Simulation summary

DFT-r2SCAN predicts that orthorhombic Pt₂Ni in Cmcm has a normalized volume derivative of the magnetic moment, (V/M)(dM/dV) of 0.81 and a modulus of hydrostatic compression of 241 GPa.